DFT results

Formula & Space group & Method & Result \\
\hline
KCu$_{3}$O$_{2}$ & I4$_{1}$/acd, tetragonal & r²SCAN+U & unit cell volume (96 atoms) 1623 Å³ \\
Sc$_{2}$GaAl$_{2}$N$_{5}$ & Imm2, orthorhombic & SevenNet-0 (machine-learned potential) & unit cell volume (20 atoms) 247.3 Å³; volume per atom 12.37 Å³ \\
ZnBe$_{2}$Te$_{3}$ & P6$_{3}$/mmc, hexagonal & r²SCAN+rVV10 & unit cell volume (Z = 2) 325.6 Å³ \\
La2HfRh4Ge3 & P-4m2 & DFT-r2SCAN & unit cell volume 191.9 Å³; number of formula units Z 1 \\
Li2Sn & P63/mmc & DFT-PBE & unit cell volume 112.9 Å³; number of formula units Z 2 \\
Ni$_{2}$Mn$_{3}$O$_{8}$ & C2/m, monoclinic & r²SCAN+U+rVV10 & unit cell volume (Z = 2) 255.8 Å³; volume per atom 9.840 Å³ \\
K3Nb2AsSe11 & Cc & vdW-DF3-opt2 & unit cell volume (Z = 4) 1848 Å³ \\
TiIr & Cmmm, orthorhombic & PET-OMat-S (machine-learned potential) & unit cell volume (Z = 4) 120.6 Å³; volume per atom 15.08 Å³ \\
Ba$_{2}$Ag$_{2}$I & R$\bar{3}$m, rhombohedral & r²SCAN+rVV10 & unit cell volume (hexagonal axes) 539.9 Å³; number of atoms in the cell 15 \\
AuB$_{3}$Sb$_{3}$ & Pm, monoclinic & PET-MAD-S 1.6 (machine-learned potential) & unit cell volume (Z = 1) 154.6 Å³ \\
Al$_{3}$BAs$_{4}$ & R3m, rhombohedral & GFN1-xTB (tight binding) & unit cell volume (hexagonal axes) 469.2 Å³; number of atoms in the cell 24 \\
SnCSi$_{6}$ & R3m, rhombohedral & PET-OMAD-S (machine-learned potential) & unit cell volume (hexagonal axes) 446.4 Å³; number of formula units Z 3 \\